Computed values

At the r²SCAN level, sulvanite-type Cu3TaSe4 (space group P-43m) shows a dNN(Ta–Se) of 2.44 Å and a dNN(Cu–Se) of 2.45 Å.
According to r²SCAN, orthorhombic GaPtSm (space group Pnma, #62) has an E_form of -1.17 eV per atom.
According to r²SCAN, the (31-1) facet of monoclinic Zr2Y2N3 (space group C2/m, #12) has an E_vac − EF of 2.94 eV.
At the r²SCAN level, La6Mg2CoRu (space group Fm-3m) shows an average La Bader charge of 0.86 e, an average Mg Bader charge of -1.06 e, an average Co Bader charge of -1.43 e and an average Ru Bader charge of -1.64 e.